r2SCAN+rVV10 run on LiZn3Se4 (I-42m) finished: volume of the unit cell = 357.3 Å³, number of formula units Z = 2
DFT (PBEsol) run on SrPbSnO4 (Cmcm) finished: unit cell volume = 418.2 Å³, number of formula units Z = 4
PET-OMat-S (machine-learned potential) run on CrFe (Pmma) finished: cell volume (Z = 2) = 44.01 Å³
r2SCAN meta-GGA run on Ni6Al5Ga (Cmmm) finished: conventional cell volume = 282.2 Å³, number of formula units Z = 2, volume per atom = 11.76 Å³